First-principles data

At the r2SCAN0 level, corundum-type V2O3 (space group R-3c) shows a volume of the unit cell (hexagonal axes, Z = 6) of 300.6 Å³.

At the mBEEF level, MgSc2TiO (space group P4/mmm) shows a cell volume (5 atoms) of 84.62 Å³.

According to MACE-MPA-0 (machine-learned potential), GeO<sub>4</sub>Si (space group Cmmm, orthorhombic) has a cell volume V of 106.4 Å³ and a number of atoms in the cell of 12.

At the r2SCAN+rVV10 level, Br<sub>2</sub>CY<sub>2</sub> (space group P3m1, trigonal) shows a unit cell volume (Z = 2) of 236.1 Å³.